Simulation summary

CoW2B2 (space group Immm) / r2SCAN+rVV10 / density: 14.73 g/cm³ / cohesive energy: 7.32 eV/atom / states at Fermi level: 0.468 per eV per atom
YFe2Co3 (space group P6/mmm) / DFT (r2SCAN) / density: 7.39 g/cm³ / energy above competing phases: 38 meV/atom / cohesive energy: 4.74 eV/atom / states at Fermi level: 0.46 per eV per atom
CuRbSe2 (space group Cmcm) / DFT (r2SCAN) / density: 3.53 g/cm³ / energy above competing phases: 63 meV/atom
IrGe (space group Cmc21) / DFT (r2SCAN) / density: 13.67 g/cm³ / energy above competing phases: 57 meV/atom / cohesive energy: 5.78 eV/atom / states at Fermi level: 0.33 per eV per atom